First-principles data

compound	space group	functional	bulk resistivity times mean free path along the axis where the product is largest [×10⁻¹⁶ Ω m²]	charge-current spin polarization P_j [%]
PtFe2Sr3O9	P-3m1	r2SCAN+U	59.1	-16